Computed values

Formula  Space group  System  Theory  Result
LuAlC  Cmcm, #63  -  r²SCAN+rVV10, harmonic  upper bound over lower bound of the lowest forbidden phonon frequency range (DFT-r2SCAN, 1 if there is none) 1.26; DFT-r2SCAN zero point energy 59.5 meV/atom; vibrational entropy S_vib at 298 K (r2SCAN) 66.0 J/(mol K); CV(298 K) from r2SCAN harmonic phonons 59.7 J/(mol K)
FrRa2SbBr2  P-3m1, #164  -  r²SCAN+rVV10, harmonic, at constant volume  CV(298 K) from r2SCAN harmonic phonons 148.2 J/(mol K)
CsYZnTe3  Cmcm, #63  element: Cs  PBEsol, harmonic, at constant volume  vibrational heat capacity at 298 K from PBEsol harmonic phonon calculations 146.4 J/(mol K)
rock-salt SrTe  Fm-3m  -  PBEsol  directionally averaged linear coefficient of thermal expansion (CTE) at 300 K 15.31 ppm/°C; thermodynamic Grüneisen parameter γth at 300 K 1.458; isobaric heat capacity Cp at T = 300 K 49.92 J/(mol K); entropy at 298.15 K 91.70 J/(mol K)